First-principles data

crystal	symmetry	functional	remark	result
ScSbF6	Pc	r²SCAN+rVV10	-	volume of the conventional unit cell (Z = 2) 214.2 Å³; volume per atom 13.39 Å³
NiCuBi2 intermetallic	#164	HISS	-	volume of the conventional unit cell 80.32 Å³; number of formula units Z 1
Al4La intermetallic	#139	vdW-DF-C09	-	volume of the conventional unit cell 210.9 Å³; number of atoms in the cell 10
Ag2CO3	C2/m	PET-MAD-S 1.6+D3(BJ) (machine-learned potential)	doubtful: it relaxed to a cell whose proportions differ from the given one's by over 8%	volume of the conventional unit cell 297.5 Å³; number of atoms in the cell 24
Ba7Cu8HgSi16O48	#1	HSE06	-	volume of the conventional unit cell (Z = 1) 1105 Å³
K2RuF6 (potassium ruthenium fluoride)	#164	r²SCAN+rVV10	-	volume of the conventional unit cell (9 atoms) 127.2 Å³; volume per atom 14.13 Å³
MoCr2InB4 (molybdenum chromium indium boride)	#47	PBEsol	-	volume of the conventional unit cell 78.87 Å³; number of formula units Z 1
Ti4GeN2	#63	r2SCAN	-	volume of the conventional unit cell (28 atoms) 344.7 Å³